Task: estimate the r2SCAN+rVV10 shifted to the HSE06 gap result for CaSrI2Br2 in C2/m.
Answer: refractive index n for 589 nm light polarised nearly normal to the b–c plane 1.85, principal index of refraction at λ = 589 nm with vibration direction 8° from c 1.87 and real part of the refractive index for E ∥ b at 589 nm 1.88

Q: What does r2SCAN shifted to the HSE06 gap give for baddeleyite-type HfO2?
A: The principal index of refraction at λ = 589 nm with vibration direction 9° from c is 2.05, the real part of the refractive index for E ∥ b at 589 nm is 2.11 and the refractive index n for 589 nm light polarised nearly normal to the b–c plane is 2.12.
When HfO2 (monoclinic, P21/c) is measured, the refractive index is 1.89 (film, at 630 nm, sputtered 180 min, 780 nm thick, spectrophotometry).

Task: estimate the r2SCAN shifted to the HSE06 gap result for RbCeVO5 in C2/c.
Answer: refractive index n for 589 nm light polarised nearly normal to the b–c plane 1.91, real part of the refractive index for E ∥ b at 589 nm 1.98 and principal index of refraction at λ = 589 nm with vibration direction 8° from c 2.09

Task: estimate the r2SCAN+U shifted to the HSE06 gap result for FeLi4GeO6 in C2.
Answer: principal index of refraction at λ = 589 nm with vibration direction 43° from c 1.74, real part of the refractive index for E ∥ b at 589 nm 2.02 and n(589 nm) at 25° from the a axis 2.42

Task: estimate the PBEsol result for GeMg4O5 in I4/mmm (at p = 20 GPa) (remark: doubtful).
Answer: real refractive index (589 nm) 2.034 and imaginary refractive index (589 nm) 0.479

Q: What does r2SCAN+rVV10 shifted to the HSE06 gap give for C10H12CoN2O6S in C2/c?
A: The n (λ = 589 nm, E nearly ⊥ ab) is 1.55, the real part of the refractive index for E ∥ b at 589 nm is 1.80 and the n(589 nm) at 6° from the a axis is 1.88.

Task: estimate the r2SCAN shifted to the HSE06 gap result for RbAgHfF6 in P-31c.
Answer: index of refraction at 589 nm for light polarized perpendicular to the c-axis 1.45 and refractive index at 589 nm for light polarized along c 1.43

Task: estimate the r2SCAN shifted to the HSE06 gap result for ScCu2LaO2Se2 in P4mm.
Answer: index of refraction at 589 nm for light polarized perpendicular to the c-axis 3.27 and refractive index at 589 nm for light polarized along c 2.97

Q: What does r2SCAN shifted to the HSE06 gap + SOC give for Bi2YTl3Se6 in C2/m?
A: The principal index of refraction at λ = 589 nm with vibration direction 30° from c is 4.48, the real part of the refractive index for E ∥ b at 589 nm is 4.68 and the n(589 nm) at 12° from the a axis is 4.88.

Q: What does r2SCAN+rVV10 shifted to the HSE06 gap give for C26H30N4O9 in C2?
A: The principal index of refraction at λ = 589 nm with vibration direction 31° from c is 1.66, the real part of the refractive index for E ∥ b at 589 nm is 1.72 and the n(589 nm) at 42° from the a axis is 1.88.

Q: What does r2SCAN+rVV10 shifted to the HSE06 gap give for ZrRb2As2S6 in P-3?
A: The index of refraction at 589 nm for light polarized perpendicular to the c-axis is 2.99 and the refractive index at 589 nm for light polarized along c is 2.34.

Task: estimate the r2SCAN+U shifted to the HSE06 gap result for Ti4MgLa3O12 in P1.
Answer: n(589 nm) at 40° from the a axis 2.26, principal index of refraction at λ = 589 nm with vibration direction 9° from c 2.56 and refractive index at 589 nm in a direction 38° from the b axis 2.60